Mo3Al4Ge2 (C2) by r²SCAN -> partial DOS of Mo 4d states at EF per eV and Mo atom 0.79, partial DOS of Al 3p states at EF per eV and Al atom 0.083, partial DOS of Ge 4s states at EF per eV and Ge atom 0.015, partial DOS of Ge 4p states at EF per eV and Ge atom 0.056
Na6H4IBr (C2/m) by HSE -> lowest zone-center optical phonon frequency (negative if imaginary) 49.24 cm-1